* CaPdH4 (Immm): PET-OMAD-S (machine-learned potential) (remark: doubtful: it relaxed to a cell whose proportions differ from the given one's by over 8%) unit cell volume 123.4 Å³, number of formula units Z 2, volume per atom 10.29 Å³
* titanium vanadium antimonide (TiV2Sb) (P4_2/mmc): r2SCAN meta-GGA unit cell volume 125.1 Å³, number of atoms in the cell 8, volume per atom 15.63 Å³
* Hf2Mn2N (Cmmm): HSE06 hybrid DFT (remark: doubtful) unit cell volume 159.8 Å³, number of formula units Z 2
* HfRhSi (P-62m): r2SCAN meta-GGA unit cell volume 140.1 Å³, number of formula units Z 3
* hafnium zirconium iridium boride (HfZrIr6B) (P4mm): DFT (PBE) unit cell volume (9 atoms) 134.4 Å³
* Li2SiSe3 (Cc): DFT (PBEsol) unit cell volume (Z = 4) 538.5 Å³, volume per atom 22.44 Å³
* C2N2Se (Cmce): r2SCAN+rVV10 unit cell volume 806.5 Å³, number of atoms in the cell 40
* intermetallic Na3Pd (I4/mmm): vdW-DF-C09 unit cell volume (Z = 2) 180.3 Å³
* CGe2Si5 (R3m): GFN1-xTB (tight binding) unit cell volume (hexagonal axes, Z = 3) 473.2 Å³
* Cd2Zn3Se3Te2 (Cm): PET-OMAD-S+D3(BJ) (machine-learned potential) unit cell volume 516.5 Å³, number of formula units Z 2
* LiBaBiI6 (P312): r2SCAN meta-GGA unit cell volume (Z = 1) 399.2 Å³
* Ge15Si8 (Pm-3n): r2SCAN+rVV10 unit cell volume 1131 Å³, number of formula units Z 2
* SiO2 (Ibam): MACE-MPA-0 (machine-learned potential) unit cell volume 497.3 Å³, number of formula units Z 12
* Zr3GeO8 (P-43m): r2SCAN meta-GGA unit cell volume (Z = 1) 130.0 Å³, volume per atom 10.84 Å³
* iron boride (FeB) (Pnma): PET-OMat-S (machine-learned potential) unit cell volume (Z = 4) 63.75 Å³
* intermetallic Ti2TaAl3 (P2/m): MACE-MPA-0 (machine-learned potential) unit cell volume (Z = 1) 97.71 Å³